First-principles data

1. Ti$_{5}$GaSb$_{3}$ [P6$_{3}$/mcm]: r2SCAN energy above the ground-state hull 0.0 meV/atom, E$_{coh}$ 4.39 eV/atom, density of states at the Fermi level 0.53 per eV per atom, band-structure Sommerfeld coefficient γ$_{band}$ 11.25 mJ/(mol K²), density ρ 6.98 g/cm^3, formation energy with SOC -0.623 eV/atom
2. MoCrP [Pnma]: r2SCAN energy above the ground-state hull 52 meV/atom, E$_{coh}$ 4.59 eV/atom, density of states at the Fermi level 0.68 per eV per atom, band-structure Sommerfeld coefficient γ$_{band}$ 4.83 mJ/(mol K²), density ρ 7.64 g/cm^3
3. Y2Rh3IrGa4 [P-4m2]: r2SCAN energy above the ground-state hull 15 meV/atom, E$_{coh}$ 5.16 eV/atom, density of states at the Fermi level 0.43 per eV per atom, band-structure Sommerfeld coefficient γ$_{band}$ 10.2 mJ/(mol K²), density ρ 8.94 g/cm^3, formation energy with SOC -0.854 eV/atom
4. Sc2Ni3Al [P63/mmc]: r2SCAN energy above the ground-state hull 0.0 meV/atom, E$_{coh}$ 4.86 eV/atom, density of states at the Fermi level 0.65 per eV per atom, band-structure Sommerfeld coefficient γ$_{band}$ 9.12 mJ/(mol K²), density ρ 5.69 g/cm^3
5. Mg$_{8}$Pt$_{2}$In [C2/m]: r2SCAN energy above the ground-state hull 53 meV/atom, E$_{coh}$ 2.93 eV/atom, density of states at the Fermi level 0.32 per eV per atom, band-structure Sommerfeld coefficient γ$_{band}$ 8.4 mJ/(mol K²), density ρ 4.97 g/cm^3, formation energy with SOC -0.420 eV/atom
6. MnRuSe$_{2}$ [P$\bar{4}$m2]: r2SCAN+rVV10 heat capacity C$_{v}$ at 50 K 29.2 J/(mol K), heat capacity C$_{v}$ at 100 K 61.2 J/(mol K), heat capacity C$_{v}$ at 200 K 86.4 J/(mol K), heat capacity C$_{v}$ at 298 K 93.2 J/(mol K), heat capacity C$_{v}$ at 600 K 98.0 J/(mol K), heat capacity C$_{v}$ at 1000 K 99.2 J/(mol K)
7. Ca48SnGe7O64 [Fm-3m]: a learned potential, harmonic, at constant volume, without any electrons' part, on a structure that the potential relaxed and DFT didn't harmonic heat capacity at 298 K by a learned potential 2400 J/(mol K)
8. NdNiIn$_{4}$ [Cmcm]: r2SCAN energy above the ground-state hull 3 meV/atom, density of states at the Fermi level 0.36 per eV per atom, band-structure Sommerfeld coefficient γ$_{band}$ 5.10 mJ/(mol K²), density ρ 8.18 g/cm^3